compound & symmetry & case & functional & remark & result & expt. \\
\hline
tetragonal LaNiIrGe₂ & I-4m2 & - & r2SCAN & - & mean-field critical temperature 183 K; Weiss constant θ 183 K; magnon band width 229 meV & - \\
triclinic C₁₀H₁₂Cl₄MnN₂ & P-1 & - & r2SCAN+rVV10 & - & ⟨V_Bader⟩(N) 13.3 Å3; ⟨V_Bader⟩(H) 5.4 Å3; ⟨V_Bader⟩(Mn) 13.7 Å3; ⟨V_Bader⟩(C) 10.9 Å3; ⟨V_Bader⟩(Cl) 34.4 Å3 & - \\
triclinic Hf₃TiO₈ & P-1 & - & r2SCAN & - & ρ 8.84 g/cm3; formation energy ΔEcp relative to the most competing phases 27 meV atom⁻¹; cohesive energy of the solid 7.53 eV atom⁻¹ & - \\
α-CTa₂ & - & under 5 GPa pressure & PBEsol & - & computed energy gap 0.0 eV & CTa2 (P-3m1) at ambient pressure: band gap 0 eV (a metal, no gap) \\
Ca4AsTe2Cl & P2/m & - & r2SCAN+rVV10 & - & energy separation between the two highest valence bands 0.00 eV & - \\
Si4GeSn3 & R3m & +1% biaxial strain in the (0001) plane & HSE06 & - & average volume per atom 26 A^3/atom & - \\
BaAs & P-6m2 & - & r2SCAN & - & ρ 4.825 g/cm3; mean NN distance 2.997 Å; a 5.174 Å; c lattice constant 6.300 Å; mean distance between the As site and its first-shell neighbors 2.607 Å & - \\
Tl4TeCl2 & I-42d & - & r2SCAN shifted to the HSE06 gap + spin-orbit coupling & - & computed energy difference ΔE (absorption onset minus band gap) 0.32 eV; threshold energy for direct absorption of 10 per micrometer 2.12 eV; linear absorption coefficient (direct transitions, 589 nm) 9.6 per μm; theoretical maximum power conversion efficiency of a 0.5 μm thick solar cell from direct absorption 23.6 % & - \\
ScGe & Cmcm & - & HSE06 & - & average volume per atom 19 A^3/atom & - \\
BaMgGe & P4/nmm & - & r2SCAN & - & ratio of bulk to shear moduli (K/G) 1.42; longitudinal sound velocity 3.89 km s⁻¹; sound velocity vT (shear mode) 2.35 km s⁻¹; mean sound velocity vm 2.59 km s⁻¹; θ_Debye 252 K; κph,min 0.51 W/(m·K) & - \\
ZrOS(100) [P2₁3]/C(100) [Fd-3m] & - & - & r2SCAN+rVV10 & - & shortest interfacial contact distance 1.41 Å & - \\
triclinic Ge₄RuP₄ & P1 & - & r2SCAN & - & average volume per atom 18 A^3/atom & - \\
tetragonal Fe₂Pd₅Pt & I4/mmm & - & EAM (force field) & - & Voigt–Reuss–Hill shear modulus 64.38 GPa; VRH Young's modulus 174.1 GPa; highest Gamma-point phonon wavenumber of the calculated cell 243.2 1/cm; excess enthalpy over a mechanical mixture of Pm-3m FePd₃ and Pm-3m FePt₃ 25.81 meV atom⁻¹; Poisson's ratio (Voigt–Reuss–Hill average) 0.352; polycrystalline longitudinal sound velocity 4.751 km s⁻¹ & - \\
rhombohedral bismuth(III) telluride & R-3m & under 1 GPa pressure & HSE06 & - & computed energy gap 0.0 eV & Bi2Te3 (R-3m) at ambient pressure: band gap 0.15 eV (0 K) \\
VNiIrPt & Pmmm & - & r2SCAN & doubtful & bulk modulus B 268 GPa & - \\
orthorhombic CoPtSi & Pnma & - & r2SCAN & - & bulk modulus B 230 GPa & - \\